DFT results

| Formula | Symmetry | Method | Result |
|---|---|---|---|
| Ba$_3$MgSi$_2$O$_8$ | P-3 | r2SCAN + SOC | valence spin splitting 0.00 meV; valence spin splitting coefficient α 0.00 eV Å; conduction spin splitting 0.00 meV; conduction spin splitting coefficient α 0.00 eV Å |
| Ag$_2$HgSiTeS$_3$ | Cm | r2SCAN + SOC | valence spin splitting 16 meV; conduction spin splitting 19 meV; conduction spin splitting coefficient α 0.57 eV Å |
| BaAgScS3 | Pnma | r2SCAN + SOC | valence spin splitting 0.00 meV; valence spin splitting coefficient α 0.00 eV Å; conduction spin splitting 0.00 meV; conduction spin splitting coefficient α 0.00 eV Å |
| ordered Mg$_{0.5}$Zn$_{0.5}$Br$_2$ | C2/m | r2SCAN + SOC | valence spin splitting 0.00 meV; valence spin splitting coefficient α 0.00 eV Å; conduction spin splitting 0.00 meV; conduction spin splitting coefficient α 0.00 eV Å |
| Ba$_2$YV$_3$O$_{11}$ | P2$_1$/c | r2SCAN + SOC | valence spin splitting 0.00 meV; valence spin splitting coefficient α 0.00 eV Å; conduction spin splitting 0.00 meV; conduction spin splitting coefficient α 0.00 eV Å |
| SrGeSe$_3$ | C2/m | r2SCAN + SOC | valence spin splitting 0.00 meV; valence spin splitting coefficient α 0.00 eV Å; conduction spin splitting 0.00 meV; conduction spin splitting coefficient α 0.00 eV Å |
| RaBi2F12 | P1 | r2SCAN + SOC | valence spin splitting 2 meV; conduction spin splitting 0.00 meV |
| K$_3$Li(SeO$_3$)$_2$ | P-3m1 | r2SCAN + SOC | valence spin splitting 0.00 meV; valence spin splitting coefficient α 0.00 eV Å; conduction spin splitting 0.00 meV; conduction spin splitting coefficient α 0.00 eV Å |
| ZnInRhO4 | Imma | r2SCAN + SOC | valence spin splitting 0.00 meV; valence spin splitting coefficient α 0.00 eV Å; conduction spin splitting 0.00 meV; conduction spin splitting coefficient α 0.00 eV Å |
| ordered SrBr$_{1.5}$Cl$_{0.5}$ | C2/m | r2SCAN + SOC | valence spin splitting 0.00 meV; valence spin splitting coefficient α 0.00 eV Å; conduction spin splitting 0.00 meV; conduction spin splitting coefficient α 0.00 eV Å |
| SrCaAg2P2 | P-3m1 | r2SCAN + SOC | valence spin splitting 0.00 meV; valence spin splitting coefficient α 0.00 eV Å; conduction spin splitting 0.00 meV; conduction spin splitting coefficient α 0.00 eV Å |
| double perovskite Sr$_2$InNbO$_6$ | P2$_1$/c | r2SCAN + SOC | valence spin splitting 0.00 meV; valence spin splitting coefficient α 0.00 eV Å; conduction spin splitting 0.00 meV; conduction spin splitting coefficient α 0.00 eV Å |